DFT results

CuZnSn$_{2}$As$_{4}$ (space group I$\bar{4}$, #82) was studied in r2SCAN+rVV10, where its theoretical E$_{g}$ (with SOC) equals 0.00 eV. TaNbWRu (space group F$\bar{4}$3m, #216) was studied in r2SCAN, where its theoretical E$_{g}$ (with SOC) equals 0.00 eV. WGa$_{4}$ (space group Im$\bar{3}$m, #229) was studied in HSE06, where its theoretical E$_{g}$ (with SOC) equals 0.00 eV. CaPt$_{3}$AuB (space group P6/mmm, #191) was studied in r2SCAN, where its theoretical E$_{g}$ (with SOC) equals 0.00 eV. CaHf$_{15}$O$_{31}$ (space group P1, #1) was studied in r2SCAN, where its theoretical E$_{g}$ (with SOC) equals 3.93 eV. Sn$_{3}$S$_{4}$ (space group R$\bar{3}$m, #166) was studied in r2SCAN+rVV10, where its theoretical E$_{g}$ (with SOC) equals 0.00 eV. Zr3Pt4 (space group R-3) was studied in r2SCAN, where its theoretical E$_{g}$ (with SOC) equals 0.00 eV. Within r2SCAN, CaIrGe$_{3}$ (space group I4mm, #107) is found to have a theoretical E$_{g}$ (with SOC) of 0.00 eV. Within HSE06, Li$_{10}$Ca$_{4}$CdSi$_{5}$S$_{20}$ (space group I222, #23) is found to have a theoretical E$_{g}$ (with SOC) of 2.63 eV. Within r2SCAN, Ba$_{4}$YPu$_{3}$O$_{12}$ (space group Im$\bar{3}$m, #229) is found to have a theoretical E$_{g}$ (with SOC) of 0.00 eV. Within HSE06, MgPtP (space group Pmc2$_{1}$, #26) is found to have a theoretical E$_{g}$ (with SOC) of 0.00 eV. Within r2SCAN, MgHf$_{2}$Zr$_{3}$N$_{6}$ (space group C2/m, #12) is found to have a theoretical E$_{g}$ (with SOC) of 0.00 eV. Within r2SCAN, Ta$_{5}$Ni$_{4}$P$_{4}$ (space group I4/m, #87) is found to have a theoretical E$_{g}$ (with SOC) of 0.00 eV. Within r2SCAN, Li$_{2}$Mg$_{2}$PdCuSn$_{2}$ (space group P$\bar{4}$m2, #115) is found to have a theoretical E$_{g}$ (with SOC) of 0.00 eV. Sr$_{3}$Y$_{3}$ScTe$_{8}$ (space group R$\bar{3}$m, #166) was studied in HSE06, where its theoretical E$_{g}$ (with SOC) equals 0.00 eV. Within r2SCAN, FrAu (space group Cmcm, #63) is found to have a theoretical E$_{g}$ (with SOC) of 0.00 eV.